We ran r2SCAN meta-GGA on Fe7Co [P4/mmm] and found that its heat capacity at constant volume (50 K) is 22.4 J/(mol K), its heat capacity at constant volume (100 K) is 91.2 J/(mol K), its heat capacity at constant volume (200 K) is 160.0 J/(mol K), its heat capacity at constant volume (298 K) is 180.0 J/(mol K), its heat capacity at constant volume (600 K) is 194.4 J/(mol K) and its heat capacity at constant volume (1000 K) is 197.6 J/(mol K). We ran r2SCAN+rVV10 on AgNb2F12 [P-1] and found that its heat capacity at constant volume (50 K) is 88 J/(mol K), its heat capacity at constant volume (100 K) is 174 J/(mol K), its heat capacity at constant volume (200 K) is 264 J/(mol K), its heat capacity at constant volume (298 K) is 308 J/(mol K), its heat capacity at constant volume (600 K) is 352 J/(mol K) and its heat capacity at constant volume (1000 K) is 366 J/(mol K). We ran r2SCAN+rVV10 on SnBr2 [Pnma] and found that its heat capacity at constant volume (50 K) is 45.3 J/(mol K), its heat capacity at constant volume (100 K) is 64.2 J/(mol K), its heat capacity at constant volume (200 K) is 72.0 J/(mol K), its heat capacity at constant volume (298 K) is 73.5 J/(mol K), its heat capacity at constant volume (600 K) is 74.4 J/(mol K) and its heat capacity at constant volume (1000 K) is 74.7 J/(mol K). In the lab, it shows a heat capacity of 79 J/(mol K) (298.15 K). When Y2Pd2In [P4/mbm] is calculated with r2SCAN meta-GGA, the heat capacity at constant volume (50 K) is 61.5 J/(mol K), the heat capacity at constant volume (100 K) is 101.0 J/(mol K), the heat capacity at constant volume (200 K) is 118.0 J/(mol K), the heat capacity at constant volume (298 K) is 121.5 J/(mol K), the heat capacity at constant volume (600 K) is 124.0 J/(mol K) and the heat capacity at constant volume (1000 K) is 124.5 J/(mol K). We ran r2SCAN meta-GGA on CaUO4 [R-3m] and found that its heat capacity at constant volume (50 K) is 15.0 J/(mol K), its heat capacity at constant volume (100 K) is 46.8 J/(mol K), its heat capacity at constant volume (200 K) is 94.2 J/(mol K), its heat capacity at constant volume (298 K) is 117.6 J/(mol K), its heat capacity at constant volume (600 K) is 139.8 J/(mol K) and its heat capacity at constant volume (1000 K) is 145.8 J/(mol K). When CaUO4 (R-3m) is measured, the heat capacity is 31.178 cal/(mol K) (α, 298 K). When CuSi2P3 [Imm2] is calculated with r2SCAN meta-GGA, the heat capacity at constant volume (50 K) is 18.6 J/(mol K), the heat capacity at constant volume (100 K) is 52.2 J/(mol K), the heat capacity at constant volume (200 K) is 100.8 J/(mol K), the heat capacity at constant volume (298 K) is 123.0 J/(mol K), the heat capacity at constant volume (600 K) is 142.2 J/(mol K) and the heat capacity at constant volume (1000 K) is 147.0 J/(mol K). We ran r2SCAN+rVV10 on ordered Mg0.5Hg0.5Te [Pmn21] and found that its heat capacity at constant volume (50 K) is 24.8 J/(mol K), its heat capacity at constant volume (100 K) is 37.6 J/(mol K), its heat capacity at constant volume (200 K) is 45.8 J/(mol K), its heat capacity at constant volume (298 K) is 47.8 J/(mol K), its heat capacity at constant volume (600 K) is 49.4 J/(mol K) and its heat capacity at constant volume (1000 K) is 49.8 J/(mol K). We ran r2SCAN+U on A-phase VO2 [P4/ncc] and found that its heat capacity at constant volume (50 K) is 4.5 J/(mol K), its heat capacity at constant volume (100 K) is 18.0 J/(mol K), its heat capacity at constant volume (200 K) is 41.4 J/(mol K), its heat capacity at constant volume (298 K) is 54.0 J/(mol K), its heat capacity at constant volume (600 K) is 68.1 J/(mol K) and its heat capacity at constant volume (1000 K) is 72.3 J/(mol K). Experimentally, VO2 (P4/ncc) has a heat capacity of 62.59 J/(mol K) (A (low-temperature), 298 K). We ran r2SCAN+U on LiMnO(PO4) [P-1] and found that its heat capacity at constant volume (50 K) is 12.0 J/(mol K), its heat capacity at constant volume (100 K) is 43.2 J/(mol K), its heat capacity at constant volume (200 K) is 97.6 J/(mol K), its heat capacity at constant volume (298 K) is 131.2 J/(mol K), its heat capacity at constant volume (600 K) is 174.4 J/(mol K) and its heat capacity at constant volume (1000 K) is 189.6 J/(mol K). When Rb3Fe2S4 [Pnma] is calculated with r2SCAN+rVV10, the heat capacity at constant volume (50 K) is 84.6 J/(mol K), the heat capacity at constant volume (100 K) is 145.8 J/(mol K), the heat capacity at constant volume (200 K) is 194.4 J/(mol K), the heat capacity at constant volume (298 K) is 209.7 J/(mol K), the heat capacity at constant volume (600 K) is 220.5 J/(mol K) and the heat capacity at constant volume (1000 K) is 223.2 J/(mol K). We ran r2SCAN+rVV10 on Ba2TeF2 [I4/mmm] and found that its heat capacity at constant volume (50 K) is 49.0 J/(mol K), its heat capacity at constant volume (100 K) is 86.5 J/(mol K), its heat capacity at constant volume (200 K) is 111.5 J/(mol K), its heat capacity at constant volume (298 K) is 118.5 J/(mol K), its heat capacity at constant volume (600 K) is 123.0 J/(mol K) and its heat capacity at constant volume (1000 K) is 124.0 J/(mol K). When Ag2HgGeS4 [Pc] is calculated with r2SCAN meta-GGA, the heat capacity at constant volume (50 K) is 76.8 J/(mol K), the heat capacity at constant volume (100 K) is 123.2 J/(mol K), the heat capacity at constant volume (200 K) is 168.8 J/(mol K), the heat capacity at constant volume (298 K) is 184.0 J/(mol K), the heat capacity at constant volume (600 K) is 195.2 J/(mol K) and the heat capacity at constant volume (1000 K) is 198.4 J/(mol K). When Hf2Ge [I4/mcm] is calculated with r2SCAN meta-GGA, the heat capacity at constant volume (50 K) is 24.0 J/(mol K), the heat capacity at constant volume (100 K) is 51.6 J/(mol K), the heat capacity at constant volume (200 K) is 67.5 J/(mol K), the heat capacity at constant volume (298 K) is 71.4 J/(mol K), the heat capacity at constant volume (600 K) is 74.1 J/(mol K) and the heat capacity at constant volume (1000 K) is 74.4 J/(mol K). We ran r2SCAN+U on BaFe(BO3)2 [P-1] and found that its heat capacity at constant volume (50 K) is 32 J/(mol K), its heat capacity at constant volume (100 K) is 74 J/(mol K), its heat capacity at constant volume (200 K) is 131 J/(mol K), its heat capacity at constant volume (298 K) is 165 J/(mol K), its heat capacity at constant volume (600 K) is 215 J/(mol K) and its heat capacity at constant volume (1000 K) is 235 J/(mol K). When PbFCl-type CaClF is calculated with r2SCAN meta-GGA, the heat capacity at constant volume (50 K) is 12.9 J/(mol K), the heat capacity at constant volume (100 K) is 38.1 J/(mol K), the heat capacity at constant volume (200 K) is 60.9 J/(mol K), the heat capacity at constant volume (298 K) is 68.1 J/(mol K), the heat capacity at constant volume (600 K) is 72.9 J/(mol K) and the heat capacity at constant volume (1000 K) is 74.1 J/(mol K). When Sr4Mg6F19 [I23] is calculated with r2SCAN meta-GGA, the heat capacity at constant volume (50 K) is 128 J/(mol K), the heat capacity at constant volume (100 K) is 310 J/(mol K), the heat capacity at constant volume (200 K) is 531 J/(mol K), the heat capacity at constant volume (298 K) is 621 J/(mol K), the heat capacity at constant volume (600 K) is 693 J/(mol K) and the heat capacity at constant volume (1000 K) is 713 J/(mol K). When ordered SrTe0.25Se0.75 [P2/c] is calculated with r2SCAN+rVV10, the heat capacity at constant volume (50 K) is 22.8 J/(mol K), the heat capacity at constant volume (100 K) is 39.8 J/(mol K), the heat capacity at constant volume (200 K) is 47.0 J/(mol K), the heat capacity at constant volume (298 K) is 48.6 J/(mol K), the heat capacity at constant volume (600 K) is 49.6 J/(mol K) and the heat capacity at constant volume (1000 K) is 49.8 J/(mol K). We ran r2SCAN meta-GGA on K3DySi2O7 [P63/mcm] and found that its heat capacity at constant volume (50 K) is 57 J/(mol K), its heat capacity at constant volume (100 K) is 130 J/(mol K), its heat capacity at constant volume (200 K) is 203 J/(mol K), its heat capacity at constant volume (298 K) is 242 J/(mol K), its heat capacity at constant volume (600 K) is 294 J/(mol K) and its heat capacity at constant volume (1000 K) is 312 J/(mol K). When Li2Cu2TeO6 [C2/m] is calculated with r2SCAN meta-GGA, the heat capacity at constant volume (50 K) is 28 J/(mol K), the heat capacity at constant volume (100 K) is 78 J/(mol K), the heat capacity at constant volume (200 K) is 163 J/(mol K), the heat capacity at constant volume (298 K) is 209 J/(mol K), the heat capacity at constant volume (600 K) is 254 J/(mol K) and the heat capacity at constant volume (1000 K) is 267 J/(mol K). We ran r2SCAN+rVV10 on Gd2GeCl2 [P-3m1] and found that its heat capacity at constant volume (50 K) is 44.5 J/(mol K), its heat capacity at constant volume (100 K) is 90.0 J/(mol K), its heat capacity at constant volume (200 K) is 114.0 J/(mol K), its heat capacity at constant volume (298 K) is 120.0 J/(mol K), its heat capacity at constant volume (600 K) is 123.5 J/(mol K) and its heat capacity at constant volume (1000 K) is 124.5 J/(mol K). When Zn2Co3O8 [P-1] is calculated with r2SCAN+U, the heat capacity at constant volume (50 K) is 23 J/(mol K), the heat capacity at constant volume (100 K) is 74 J/(mol K), the heat capacity at constant volume (200 K) is 170 J/(mol K), the heat capacity at constant volume (298 K) is 230 J/(mol K), the heat capacity at constant volume (600 K) is 295 J/(mol K) and the heat capacity at constant volume (1000 K) is 313 J/(mol K). We ran r2SCAN+U on Cs2KFeF6 [Fm-3m] and found that its heat capacity at constant volume (50 K) is 83 J/(mol K), its heat capacity at constant volume (100 K) is 145 J/(mol K), its heat capacity at constant volume (200 K) is 203 J/(mol K), its heat capacity at constant volume (298 K) is 225 J/(mol K), its heat capacity at constant volume (600 K) is 243 J/(mol K) and its heat capacity at constant volume (1000 K) is 247 J/(mol K). When Co3MnSe4 [P-43m] is calculated with r2SCAN meta-GGA, the heat capacity at constant volume (50 K) is 59.2 J/(mol K), the heat capacity at constant volume (100 K) is 126.4 J/(mol K), the heat capacity at constant volume (200 K) is 175.2 J/(mol K), the heat capacity at constant volume (298 K) is 188.0 J/(mol K), the heat capacity at constant volume (600 K) is 196.8 J/(mol K) and the heat capacity at constant volume (1000 K) is 198.4 J/(mol K). When Heusler Co2MnGa [Fm-3m] is calculated with r2SCAN meta-GGA, the heat capacity at constant volume (50 K) is 13.2 J/(mol K), the heat capacity at constant volume (100 K) is 48.4 J/(mol K), the heat capacity at constant volume (200 K) is 81.2 J/(mol K), the heat capacity at constant volume (298 K) is 90.8 J/(mol K), the heat capacity at constant volume (600 K) is 97.6 J/(mol K) and the heat capacity at constant volume (1000 K) is 98.8 J/(mol K). We ran r2SCAN+U on K2Li3FeO4 [P21/c] and found that its heat capacity at constant volume (50 K) is 31 J/(mol K), its heat capacity at constant volume (100 K) is 83 J/(mol K), its heat capacity at constant volume (200 K) is 158 J/(mol K), its heat capacity at constant volume (298 K) is 197 J/(mol K), its heat capacity at constant volume (600 K) is 234 J/(mol K) and its heat capacity at constant volume (1000 K) is 243 J/(mol K). When olivine-type MgAl2S4 is calculated with r2SCAN meta-GGA, the heat capacity at constant volume (50 K) is 19.6 J/(mol K), the heat capacity at constant volume (100 K) is 68.6 J/(mol K), the heat capacity at constant volume (200 K) is 127.4 J/(mol K), the heat capacity at constant volume (298 K) is 149.8 J/(mol K), the heat capacity at constant volume (600 K) is 168.0 J/(mol K) and the heat capacity at constant volume (1000 K) is 172.2 J/(mol K). When CaCuAs2O7 [P21/c] is calculated with r2SCAN meta-GGA, the heat capacity at constant volume (50 K) is 34 J/(mol K), the heat capacity at constant volume (100 K) is 91 J/(mol K), the heat capacity at constant volume (200 K) is 163 J/(mol K), the heat capacity at constant volume (298 K) is 201 J/(mol K), the heat capacity at constant volume (600 K) is 249 J/(mol K) and the heat capacity at constant volume (1000 K) is 264 J/(mol K). We ran r2SCAN meta-GGA on Ga3AlO6 [P-1] and found that its heat capacity at constant volume (50 K) is 16 J/(mol K), its heat capacity at constant volume (100 K) is 58 J/(mol K), its heat capacity at constant volume (200 K) is 131 J/(mol K), its heat capacity at constant volume (298 K) is 176 J/(mol K), its heat capacity at constant volume (600 K) is 226 J/(mol K) and its heat capacity at constant volume (1000 K) is 240 J/(mol K). We ran r2SCAN meta-GGA on Mg3ZnO4 [Cmmm] and found that its heat capacity at constant volume (50 K) is 8.8 J/(mol K), its heat capacity at constant volume (100 K) is 43.2 J/(mol K), its heat capacity at constant volume (200 K) is 116.0 J/(mol K), its heat capacity at constant volume (298 K) is 152.8 J/(mol K), its heat capacity at constant volume (600 K) is 185.6 J/(mol K) and its heat capacity at constant volume (1000 K) is 194.4 J/(mol K). We ran r2SCAN meta-GGA on BeZnSn2As4 [I-42m] and found that its heat capacity at constant volume (50 K) is 56.8 J/(mol K), its heat capacity at constant volume (100 K) is 116.0 J/(mol K), its heat capacity at constant volume (200 K) is 164.8 J/(mol K), its heat capacity at constant volume (298 K) is 181.6 J/(mol K), its heat capacity at constant volume (600 K) is 194.4 J/(mol K) and its heat capacity at constant volume (1000 K) is 197.6 J/(mol K). We ran r2SCAN meta-GGA on YGeF7 [P21] and found that its heat capacity at constant volume (50 K) is 31.5 J/(mol K), its heat capacity at constant volume (100 K) is 83.7 J/(mol K), its heat capacity at constant volume (200 K) is 150.3 J/(mol K), its heat capacity at constant volume (298 K) is 181.8 J/(mol K), its heat capacity at constant volume (600 K) is 211.5 J/(mol K) and its heat capacity at constant volume (1000 K) is 219.6 J/(mol K). We ran r2SCAN meta-GGA on tetragonal spinel LiZnNbO4 and found that its heat capacity at constant volume (50 K) is 17.5 J/(mol K), its heat capacity at constant volume (100 K) is 52.5 J/(mol K), its heat capacity at constant volume (200 K) is 105.0 J/(mol K), its heat capacity at constant volume (298 K) is 133.0 J/(mol K), its heat capacity at constant volume (600 K) is 161.7 J/(mol K) and its heat capacity at constant volume (1000 K) is 169.4 J/(mol K).